Computed values

Within r2SCAN, NbO6Si2 (space group P-31m, No. 162) (+1.5% uniaxial strain parallel to [0001]) is found to have a volume of 9.2 Å³ per atom. Within HSE06, BF5V (space group C2/c, No. 15) is found to have a computed band gap of 4.40 eV. Within r2SCAN, CsMgNaPb (space group Ama2, No. 40) (-0.75% uniaxial strain parallel to [001]) is found to have a longest distance from Pb to its first shell of neighbours of 2.829 Å. Within EAM (force field), Ag3Pd5 (space group Cmmm, No. 65) (+1.6% uniaxial strain parallel to [010]) is found to have a lowest optical phonon at the zone centre (negative if imaginary) of 80.29 cm⁻¹. Within r2SCAN, C2ClCsN2Ni (space group I4/mmm, No. 139) is found to have a largest spin moment within a sphere of 1.62 μB. MoTe8TiW2 (space group P3m1, No. 156) was studied in rVV10, where its lowest optical phonon at the zone centre (negative if imaginary) equals 14.33 cm⁻¹. Within RPBE, Nb5SbSe3(010) surface (space group Cm, No. 8) is found to have an adsorption energy of H by RPBE of -0.91 eV. Ag2Sc2NpSe6 (space group C2/m) was studied in r²SCAN+rVV10, where its distance to the next valence band of its spin equals 0.08 eV. CuPt4Si3Y2 (space group P-4m2, No. 115) was studied in r2SCAN, where its states at the Fermi level equals 0.42 per eV per atom. BiPbPd2 (space group Cm, No. 8) was studied in r2SCAN, where its formation energy equals -0.28 eV per atom. The 119Sn Mössbauer spectrum of MnSe4SnZn (space group Imma, No. 74) was studied in r2SCAN, where its quadrupole splitting (Sn) equals 0.23 mm/s, its field gradient Vzz (Sn) equals -2.70 ×10²¹ V/m² and its field gradient's asymmetry (Sn) equals 0.41. Within HSE06, C on O's site next to C on O's site in monoclinic ZrO2 (space group P21/c) (remark: C_O–C_O(+6) may not be converged; a level of C_O–C_O may be missing) is found to have a transition level above valence band (+6/+4) of 1.72 eV and a transition level below conduction band (+6/+4) of 3.48 eV. Ba2InO3Cl (space group P4/nmm) was studied in MACE-MPA-0+D3(BJ) (machine-learned potential), where its formation energy equals -2.51 eV per atom. Within r²SCAN+rVV10, ordered CsI0.25Br0.75 (space group Cmmm, No. 65) is found to have an electron density of states mass of 0.37 m_e, an effective density of conduction states at 300 K of 5.7e+18 per cm³, a distance to the next conduction band of 0.35 eV, a hole mass of 4.3 m_e, a hole density of states mass of 5.3 m_e and an effective density of valence states at 300 K of 3e+20 per cm³. CuSSe2SnY (space group Cmcm, No. 63) was studied in r²SCAN + spin-orbit coupling, where its undoped Seebeck coefficient (900 K) equals -314 μV/K. CuTi3 (space group Immm, No. 71) was studied in r2SCAN, where its density of states within about 0.2 eV of the Fermi level equals 1.539 states/eV per atom and its mean Fermi velocity equals 1.990 10⁵ m/s. Within HSE06, F3InK (space group C2/m, No. 12) is found to have a computed least direct gap of 4.43 eV and a computed band gap with spin-orbit coupling of 3.89 eV. Within r²SCAN+rVV10, Cs2RbTaTe4 (space group I-42m, No. 121) is found to have an electron density of states mass of 0.90 m_e, an effective density of conduction states at 300 K of 2.1e+19 per cm³, a distance to the next conduction band of 0.05 eV, a hole mass of 1.1 m_e, a hole density of states mass of 1.8 m_e and an effective density of valence states at 300 K of 6.1e+19 per cm³. Within r2SCAN, Ba2GaZn (space group P2_1/m, No. 11) is found to have an elastic constant (C11) of 43.8 GPa, an elastic constant (C12) of 5.5 GPa, an elastic constant (C13) of 22.8 GPa, an elastic constant (C22) of 66.7 GPa, an elastic constant (C23) of 3.6 GPa and an elastic constant (C33) of 46.1 GPa. CuO4PbSiTl (space group P2_1/c, No. 14) was studied in r²SCAN+U, where its energy above competing phases equals 45 meV/atom. Al4Au4Co (space group Cmmm, No. 65) was studied in r2SCAN, where its net magnetic moment equals 0.00 μB per atom. BaCaMg4As4 (space group Cmme) was studied in PBEsol, where its formation energy equals -0.83 eV per atom. CeCuGe (space group P6_3/mmc, No. 194) was studied in r2SCAN, where its mean Bader basin volume (Ce) equals 21.4 Å³, its mean Bader basin volume (Cu) equals 17.3 Å³ and its mean Bader basin volume (Ge) equals 24.8 Å³. AcScTeO6 (space group P312) (-1% uniaxial strain along [0001]) was studied in PBEsol, where its energy relative to the unstrained cell equals 0.575 meV/atom and its uniaxial stress, positive in tension equals -1.055 GPa.